Calculations on the plutonium platinum indium germanide Pu3PtIn3Ge2 [P-62m] with r2SCAN meta-GGA yield an electrons per atom (filled shells, Pu 6d) of 2.3, a band centre from the Fermi level (filled shells, Pu 6d) of -3.16 eV, an electrons per atom (filled shells, Pu 5f) of 5.4, a band centre from the Fermi level (filled shells, Pu 5f) of -1.02 eV, an electrons per atom (filled shells, Pt 5d) of 8.9 and a band centre from the Fermi level (filled shells, Pt 5d) of -3.77 eV.

Calculations on amorphous Ge17Sb27Se56 with r2SCAN+rVV10 (remark: a learned potential made the glass) yield a density of 4.999 g/cm³, a Young's modulus of 21.623 GPa, a mean coordination of 2.683, a mean bond length of 2.562 Å and a formation energy of -0.160 eV/atom.

With r2SCAN meta-GGA, we obtain for Ba4AgAu [P4/mmm] a net spin moment (with spin-orbit coupling) of 0.38 μB per formula unit.

Calculations on KBa4Ti5O14F [P4/mmm] with r2SCAN meta-GGA yield an energy above hull of 27 meV/atom, a cohesive energy of 6.26 eV/atom and a density of 5.62 g/cm³.

With r2SCAN+rVV10, we obtain for CsLiPuBr5 [C2/c] a site moments (Pu) of 4.80 μB.

Calculations on the Sr-Ir-In compound Sr2Ir7In12 [P-6] with r2SCAN meta-GGA yield a mean Bader charge (Sr) of 1.42 e, a mean Bader charge (Ir) of -1.35 e and a mean Bader charge (In) of 0.55 e.

With r2SCAN meta-GGA, we obtain for the Eu-In compound EuIn4 [C2/m] a plasma frequency of 3.18 eV, a rms Fermi velocity of 5.41 ×10⁵ m/s, a resistivity times mean free path of 28.2 ×10⁻¹⁶ Ω m², a lowest plasma frequency of 3.01 eV, a highest plasma frequency of 3.39 eV and a resistivity times mean free path along best axis of 25.5 ×10⁻¹⁶ Ω m².

Calculations on the orthorhombic PtSi(101)/orthorhombic HfGeTe4(010) interface with r2SCAN+rVV10 (remark: this method failed a lab check: work of separation) yield a work of separation of 0.695 J/m².

Calculations on lithium cesium sulfate (CsLiSO4) [F-43m] with vdW-DF2 (remark: doubtful) yield a hole mass (harmonic mean over directions) of 2.997 m_e.

Calculations on the lithium tantalum oxide LiTa12O12 [Pmm2] with r2SCAN meta-GGA yield a net moment of 0.00 μB per atom.

Calculations on the scandium nickel silicide Sc12Ni6Si [Im-3] with r2SCAN meta-GGA yield an energy of formation of -0.39 eV per atom.

Calculations on the Cr-Pd-Au compound CrPd8Au2 [C2/m] with r2SCAN meta-GGA yield a mean Bader charge (Cr) of 1.07 e, a mean Bader charge (Pd) of -0.10 e and a mean Bader charge (Au) of -0.14 e.

With r2SCAN meta-GGA, we obtain for CmHP4O12 [P-1] an energy of formation of -2.46 eV per atom.

In experiments on La (Im-3m), the C44 is 10 GPa (bcc, bcc phase, stabilised by temperature). With r2SCAN meta-GGA, we obtain for lanthanum (La) [Im-3m] (remark: elastically unstable) an elastic constant (C11) of 21.0 GPa, an elastic constant (C12) of 28.8 GPa and an elastic constant (C44) of 13.7 GPa.

Calculations on the hafnium aluminum silicide HfAl2Si [Cmcm] with r2SCAN meta-GGA yield a resistivity times mean free path along worst axis of 30.6 ×10⁻¹⁶ Ω m².

With r2SCAN meta-GGA, we obtain for the barium manganese ruthenium oxide BaMn2Ru4O11 [P63mc] a volume of 11.3 Å³ per atom.

Calculations on Mg6CuGa [Amm2] (+1.5% shear strain between [100] and [010]) with r2SCAN meta-GGA yield a mean distance to the nearest neighbour of 2.938 Å, a shortest distance from Ga to its first shell of neighbours of 2.954 Å and a longest distance from Ga to its first shell of neighbours of 3.119 Å.

With r2SCAN meta-GGA, we obtain for Hf3TiPt2N [Immm] a mean Bader basin volume (Hf) of 13.6 Å³, a mean Bader basin volume (Ti) of 9.3 Å³, a mean Bader basin volume (Pt) of 29.2 Å³ and a mean Bader basin volume (N) of 11.2 Å³.

Measurements on SiC (6H, P63mc) find a band gap of 3.0 eV (298 K). Calculations on 14H-silicon carbide [P3m1] with HSE06 hybrid DFT yield a calculated band gap of 2.69 eV.

With r2SCAN+D3(BJ), we obtain for C4H20B4I2N2O6 [P-1] (at 3 GPa) a volume of 8.8 Å³ per atom.

With PET-OMat-S (machine-learned potential), we obtain for strontium hexafluorozirconate (SrZrF6) [Fm-3m] a shear modulus (Hill average) of 18.06 GPa, a Young's modulus (Hill average) of 48.13 GPa, an elastic constant C11 of 125.2 GPa, an elastic constant C12 of 9.24 GPa, an elastic constant C44 of 5.98 GPa and a Poisson's ratio (Hill average) of 0.333.

With r2SCAN meta-GGA, we obtain for Ca2LaTaN4 [Pmn21] (at 300 K) a median free path (heat carriers) of 68 nm, a median speed (heat carriers) of 2.7 km/s and a median lifetime (heat carriers) of 26 ps.

With r2SCAN meta-GGA, we obtain for Ba3Al2Si3 [Cmcm] a plasma frequency of 1.41 eV, a rms Fermi velocity of 3.30 ×10⁵ m/s, a resistivity times mean free path of 85.7 ×10⁻¹⁶ Ω m², a lowest plasma frequency of 0.92 eV, a highest plasma frequency of 2.00 eV and a resistivity times mean free path along best axis of 44.6 ×10⁻¹⁶ Ω m².

Calculations on MnSnS3 [Pnma] with r2SCAN+rVV10 yield a sizes of spin moments (with spin-orbit coupling, Mn) of 3.11 μB and a net spin moment (with spin-orbit coupling) of 3.02 μB per formula unit.